Al1 Mn1 V1 (space group I4mm); DFT-r2SCAN; cell volume V 83.52 Å³; number of atoms in the cell 6
Ba2 Sb2 Sn1 (space group Immm); r²SCAN+rVV10; conventional cell volume (10 atoms) 356.7 Å³; volume per atom 35.67 Å³
rock-salt TiN (space group Fm-3m); DFT-PBE; volume of the conventional unit cell 76.87 Å³; number of formula units Z 4
Al2 O5 Si1 (space group C2/c); PET-OMat-S+D3(BJ) (machine-learned potential); unit cell volume (32 atoms) 273.1 Å³
Ni8 W1 (space group I4/mmm); DFT-r2SCAN; cell volume V (Z = 2) 197.1 Å³
F6 Mg1 Po1 (space group R-3); DFT-r2SCAN; volume of the unit cell (hexagonal axes, 24 atoms) 355.7 Å³
Al8 Cu1 Ni1 Zn2 (space group P422); DFT-PBEsol; unit cell volume 178.9 Å³; number of formula units Z 1; volume per atom 14.91 Å³
Ca1 F3 Li1 (space group Pm-3m); DFT (LDA); unit cell volume (Z = 1) 47.37 Å³